Simulation summary

| Formula | Theory | Remark | Result |
|---|---|---|---|
| ZnCdTe (Zn content 6.25%)–HgCdTe (Hg content 31.25%) heterointerface, strained to CdTe (001) | HSE06 + spin-orbit coupling | - | barrier height for electrons going from Zn0.0625Cd0.9375Te to Hg0.3125Cd0.6875Te -0.420 eV; barrier height for holes going from Zn0.0625Cd0.9375Te to Hg0.3125Cd0.6875Te -0.153 eV; theoretical band gap E_g of Zn0.0625Cd0.9375Te 1.268 eV; theoretical band gap E_g of Hg0.3125Cd0.6875Te 0.696 eV |
| BaZr0.25Sn0.75O3–PbZrO3 heterointerface, strained to Ba0.5Sr0.5HfO3 (001) | a dielectric-dependent hybrid + spin-orbit coupling | this method failed a lab check: barrier for electrons | barrier height for electrons going from BaZr0.25Sn0.75O3 to PbZrO3 0.040 eV |
| KTa0.25Nb0.75O3–LaGaO3 heterointerface, strained to SrTiO3 (001) | a dielectric-dependent hybrid + spin-orbit coupling | this method failed a lab check: barrier for electrons | barrier height for electrons going from KTa0.25Nb0.75O3 to LaGaO3 2.611 eV |
| InGaP (In content 50%)–In0.625Al0.25Ga0.125As0.25P0.75 heterointerface, strained to GaAs (001) | HSE06 + spin-orbit coupling | - | barrier height for electrons going from In0.5Ga0.5P to In0.625Al0.25Ga0.125As0.25P0.75 -0.0380 eV; barrier height for holes going from In0.5Ga0.5P to In0.625Al0.25Ga0.125As0.25P0.75 -0.0983 eV; theoretical band gap E_g of In0.5Ga0.5P 1.94 eV; theoretical band gap E_g of In0.625Al0.25Ga0.125As0.25P0.75 1.80 eV |